First-principles data

AlAuAg [Cmmm, orthorhombic] by r2SCAN -> unit cell volume (Z = 4) 195.5 Å³, volume per atom 16.29 Å³
CrCuTeO6 [P42nm, tetragonal] by r2SCAN -> unit cell volume (Z = 2) 185.4 Å³, volume per atom 10.30 Å³
Hf3Pt [Pm-3n] by HSE06 -> unit cell volume 157.0 Å³, number of atoms in the cell 8, volume per atom 19.63 Å³
Hf2NSe [R3m] by PBEsol -> unit cell volume (hexagonal axes) 179.8 Å³, number of formula units Z 3
Sc4Te4Se [C2/m, monoclinic] by MACE-MPA-0 (machine-learned potential) -> unit cell volume 477.5 Å³, number of atoms in the cell 18
SnIn4Sb2Se [Aem2, orthorhombic] by PET-OMAD-S (machine-learned potential) -> unit cell volume (32 atoms) 1072 Å³
GeMoO4 [P2/c, monoclinic] by r2SCAN+U -> unit cell volume (12 atoms) 123.1 Å³
CdMg3O4 [Cmmm, orthorhombic] by AM05 -> unit cell volume 168.5 Å³, number of formula units Z 2, volume per atom 10.53 Å³
CsTaI3 [P63/mmc] by PET-MAD-S 1.6 (machine-learned potential) -> unit cell volume (Z = 2) 379.9 Å³
Ta2Sn3Te10 [P-3m1] by r2SCAN+D3(BJ) -> unit cell volume 457.2 Å³, number of formula units Z 1, volume per atom 30.48 Å³
LaIrSb [P63/mmc] by PET-OMat-S (machine-learned potential) -> unit cell volume 151.0 Å³, number of atoms in the cell 6, volume per atom 25.17 Å³
V2WN [C2/m, monoclinic] by r2SCAN -> unit cell volume 94.18 Å³, number of atoms in the cell 8, volume per atom 11.77 Å³
GaAlN2 [P3m1] by LDA -> unit cell volume (4 atoms) 42.81 Å³
Pd13B2 [P-1, triclinic] by r2SCAN -> unit cell volume 211.1 Å³, number of atoms in the cell 15
BaSrZrTiO6 [I-4] by PBEsol -> unit cell volume 263.7 Å³, number of formula units Z 2
rock-salt BaTe [Fm-3m] by revPBE+D3 -> unit cell volume 337.0 Å³, number of formula units Z 4
Na6Si3OS8 [P21/c, monoclinic] by LAK -> unit cell volume 1560 Å³, number of atoms in the cell 72, volume per atom 21.67 Å³
Sn2PtLaSi [I4mm, tetragonal] by PBEsol -> unit cell volume (Z = 2) 224.3 Å³
Co5Nb [Cmmm, orthorhombic] by HSE12s (remark: doubtful: the cell isn't fully relaxed) -> unit cell volume 165.8 Å³, number of formula units Z 2
SnMgCa [P4/nmm, tetragonal] by r2SCAN -> unit cell volume 164.8 Å³, number of formula units Z 2, volume per atom 27.47 Å³
NbBiK2O6 [P4/mmm, tetragonal] by PBEsol -> unit cell volume 136.8 Å³, number of formula units Z 1
AlIn4CuS8 [P-42m, tetragonal] by HISS+SOC -> unit cell volume 336.1 Å³, number of formula units Z 1
GdRbCs4Se4 [Pmmn, orthorhombic] by PBE -> unit cell volume 1004 Å³, number of formula units Z 2, volume per atom 50.18 Å³
α-FeP4 [P21/c] by HSEsol -> unit cell volume 417.9 Å³, number of formula units Z 6, volume per atom 13.93 Å³
Ag2NaSbS4 [I-42m, tetragonal] by r2SCAN+rVV10 -> unit cell volume 396.8 Å³, number of atoms in the cell 16
AlOBr [Pmmn] by r2SCAN+rVV10 -> unit cell volume (Z = 2) 98.28 Å³, volume per atom 16.38 Å³
Sc2Se2Te [R3m, rhombohedral] by rVV10 -> unit cell volume (hexagonal axes) 395.0 Å³, number of formula units Z 3
B1 HfN by LDA -> unit cell volume (Z = 4) 87.92 Å³
Cd3Tl2Se4 [Pnma, orthorhombic] by r2SCAN+rVV10 -> unit cell volume (36 atoms) 1018 Å³
Sn4Cu3 [C2/m, monoclinic] by HSE06 -> unit cell volume 285.0 Å³, number of formula units Z 2, volume per atom 20.36 Å³
ZnPbS2O8 [P-3, trigonal] by HSE06 -> unit cell volume (Z = 1) 155.7 Å³
Ac2GeI2 [R-3m, rhombohedral] by r2SCAN+rVV10 -> unit cell volume (hexagonal axes, 15 atoms) 618.4 Å³